Computed values

r²SCAN run on tetragonal scheelite VBiO₄ finished: band gap pressure coefficient = -25.6 meV/GPa, calculated band-gap deformation potential dE_g/d ln V = 3.57 eV, calculated hydrostatic deformation potential of the lowest direct gap (dE/d ln V) = 2.98 eV, bulk modulus B = 139 GPa [observed: VBiO4 (C2/c): bulk modulus = 150 GPa]